Computed values

cubic SrY₂O₄ (Fd-3m, no. 227), at a temperature of 300 K; r²SCAN; phonon frequency at which cumulative κ_lat reaches 50% of the total: 58 cm⁻¹; phonon frequency at which cumulative κ_lat reaches 90% of the total: 152 cm⁻¹